Simulation summary

Calculations on MoNb₂Si₂ (space group P4/mbm) with vdW-DF2 yield a unit-cell volume (10 atoms) of 163.1 Å³.
Calculations on VNbY₂O₈ (space group I-4m2) with r2SCAN yield a unit-cell volume of 335.0 Å³ and a number of formula units Z of 2.
With r2SCAN, we obtain for Hg₅SeTe₄ (space group I-4m2) a unit-cell volume of 687.1 Å³ and a number of formula units Z of 2.
With vdW-DF-C09, we obtain for AlAuTeSe (space group Pmm2) a unit-cell volume (Z = 1) of 97.06 Å³.
With SOGGA, we obtain for Zn₂CuLaSi (space group Imm2) a unit-cell volume of 175.0 Å³ and a number of atoms in the cell of 10.
Calculations on Al₂In₂AsP₂Sb (space group Pm) with PBEsol yield a unit-cell volume of 204.2 Å³ and a number of formula units Z of 1.
With r2SCAN, we obtain for NbScB₂ (space group Amm2) a unit-cell volume (Z = 2) of 98.01 Å³ and a volume per atom of 12.25 Å³.
With WC, we obtain for CaMgAgAuZn (space group C2221) a unit-cell volume of 409.6 Å³, a number of formula units Z of 4 and a volume per atom of 20.48 Å³.
With LDA, we obtain for O3-sodium cobalt oxide a unit-cell volume (hexagonal axes) of 107.5 Å³, a number of atoms in the cell of 12 and a volume per atom of 8.962 Å³.
Calculations on TiTa2GeCN (space group P63mc) with r2SCAN yield a unit-cell volume of 151.6 Å³ and a number of formula units Z of 2.
Calculations on Zn₄Li₄As₃P (space group P-43m) with PET-OMat-S (machine-learned potential) yield a unit-cell volume of 206.6 Å³ and a number of formula units Z of 1.
Calculations on SrTe (space group P63/mmc) with PBEsol yield a unit-cell volume (4 atoms) of 146.7 Å³ and a volume per atom of 36.67 Å³.
With HSE06, we obtain for tristrontium aluminate (Sr₃Al₂O₆) (space group P2₁/c) a unit-cell volume of 1008 Å³, a number of formula units Z of 6 and a volume per atom of 15.27 Å³.
With r2SCAN, we obtain for Lu₃SbO₇ (space group Cmcm) a unit-cell volume of 554.8 Å³ and a number of formula units Z of 4.
Calculations on Nb₁₂Ba₄O₁₉ (space group Pmmm) with r2SCAN yield a unit-cell volume (Z = 2) of 938.0 Å³.
With r2SCAN, we obtain for CoFeCsAs₂ (space group P4/nmm) a unit-cell volume (Z = 2) of 226.1 Å³.